Simulation summary

We ran LAK on ordered CsTa0.25Nb0.75N2 in P-4 and found that its harmonic average of the effective mass of holes over crystal directions is 0.656 m_e and its median energy of optical excitations is 5.280 eV.